PSTe2Y4 (P2/m)
functional: r2SCAN+rVV10
C11: 142 GPa
C12: 37.8 GPa
C13: 55.0 GPa
C22: 144 GPa
C23: 55.3 GPa
C33: 133 GPa

Sr2CuAg (P21/m)
functional: r²SCAN
C46: -1.0 GPa

C4H5CdN2O4P (P21/c)
functional: r2SCAN+rVV10
C46: 0.1 GPa

Pd2PtGe4 (C2/m)
functional: r²SCAN
C11: 268 GPa
C12: 92.8 GPa
C13: 87.3 GPa
C22: 132 GPa
C23: 104 GPa
C33: 207 GPa

Sc5HfN6 (C2/m)
functional: r²SCAN
C46: -5.0 GPa

BeHgSe2 (I-42d)
functional: r²SCAN
C11: 94.3 GPa
C12: 52.7 GPa
C13: 50.1 GPa
C33: 80.4 GPa
C44: 37.7 GPa
C66: 41.6 GPa

InTe2Y (R3m)
functional: r2SCAN+rVV10
C11: 53.7 GPa
C12: 19.7 GPa
C13: 22.1 GPa
C33: 66.1 GPa
C44: 20.1 GPa
C14: -2.7 GPa

Al2Cu4Zr3 (C2/m)
functional: r²SCAN
C44: 71.9 GPa
C55: 45.6 GPa
C66: 54.0 GPa
C15: -13.6 GPa
C25: 6.6 GPa
C35: -11.2 GPa

Cu2MgO8P2 (P1)
functional: r²SCAN
C24: 15.0 GPa
C25: 9.8 GPa
C26: -19.1 GPa
C34: 35.5 GPa
C35: 19.5 GPa
C36: -3.3 GPa

HfIrRuTi (F-43m)
functional: r²SCAN
C11: 231 GPa
C12: 208 GPa
C44: 79.1 GPa

ErGa (Cmcm)
functional: r²SCAN
C44: 48.9 GPa
C55: 78.5 GPa
C66: 46.4 GPa

antiperovskite Mn4N (Pm-3m)
functional: r²SCAN
C11: 284 GPa
C12: 61.8 GPa
C44: 80.2 GPa

Ga4HgP4Se (R3m)
functional: r²SCAN
C11: 144 GPa
C12: 44.0 GPa
C13: 41.0 GPa
C33: 176 GPa
C44: 35.3 GPa
C14: -12.0 GPa

AlGe3La3 (Imm2)
functional: r²SCAN
C11: 127 GPa
C12: 56.5 GPa
C13: 29.7 GPa
C22: 95.9 GPa
C23: 40.6 GPa
C33: 142 GPa

Pt9SnY2 (P4/mmm)
functional: r²SCAN
C11: 266 GPa
C12: 161 GPa
C13: 163 GPa
C33: 268 GPa
C44: 89.2 GPa
C66: 85.9 GPa

Al2MgY4 (R-3m)
functional: r²SCAN
C11: 93.2 GPa
C12: 44.1 GPa
C13: 22.0 GPa
C33: 98.0 GPa
C44: 32.1 GPa
C14: -3.6 GPa